Simulation summary

- rhombohedral LaNiO$_3$: r2SCAN shear modulus μ 80 GPa, elastic modulus (E) 210 GPa
- C$_3$H$_9$Br$_2$N [P2$_1$/c]: r2SCAN+rVV10 shear modulus μ 5.3 GPa, elastic modulus (E) 13.9 GPa, Poisson's ratio 0.32, mass density 2.21 g cm⁻³, K 12.8 GPa, universal anisotropy index A^U 0.49
- Ni$_2$RhS$_4$ [Imma]: r2SCAN shear modulus μ 48 GPa, elastic modulus (E) 123 GPa
- LuFeO$_3$ orthoferrite: r2SCAN+U shear modulus μ 91.7 GPa, elastic modulus (E) 238 GPa, Poisson's ratio 0.30, mass density 8.44 g cm⁻³, K 196 GPa, universal anisotropy index A^U 0.17; vs experiment: density = 8.46 g/cm³ (single crystal, X-ray density, X-ray diffraction)
- o-ZrRuP: r2SCAN shear modulus μ 116 GPa, elastic modulus (E) 295 GPa
- Fe(N$_2$H$_5$)$_2$(SO$_4$)$_2$ [P$\bar{1}$]: r2SCAN+U+rVV10 shear modulus μ 20.4 GPa, elastic modulus (E) 53.2 GPa, Poisson's ratio 0.30, mass density 2.44 g cm⁻³, K 41.7 GPa, universal anisotropy index A^U 1.8
- Gd$_2$Mo$_2$C$_3$ [C2/m]: r2SCAN shear modulus μ 98.7 GPa, elastic modulus (E) 245 GPa, Poisson's ratio 0.24, mass density 8.51 g cm⁻³, K 155 GPa, universal anisotropy index A^U 0.29
- LaAgZn$_3$ [Cmcm]: r2SCAN shear modulus μ 20.4 GPa, elastic modulus (E) 56.2 GPa, Poisson's ratio 0.38, mass density 7.30 g cm⁻³, K 75.3 GPa, universal anisotropy index A^U 0.35
- ordered InAs$_{0.2}$P$_{0.8}$ [I$\bar{4}$]: r2SCAN+rVV10 shear modulus μ 33 GPa, elastic modulus (E) 85 GPa
- Sr$_4$MnRuO$_8$ [Cmmm]: r2SCAN+U shear modulus μ 52.3 GPa, elastic modulus (E) 138 GPa, Poisson's ratio 0.32, mass density 5.48 g cm⁻³, K 127 GPa, universal anisotropy index A^U 1.6
- V3B2 [P4/mbm]: r2SCAN shear modulus μ 214 GPa, elastic modulus (E) 508 GPa, Poisson's ratio 0.19, mass density 5.93 g cm⁻³, K 270 GPa, universal anisotropy index A^U 0.06; vs experiment: density = 5.83 g/cm³ (X-ray)
- Ca5Ga2As6 [Pbam]: r2SCAN shear modulus μ 37.4 GPa, elastic modulus (E) 91.3 GPa, Poisson's ratio 0.22, mass density 4.22 g cm⁻³, K 54.2 GPa, universal anisotropy index A^U 0.11; vs experiment: density = 4.11 g/cm³ (orthorhombic, directly measured)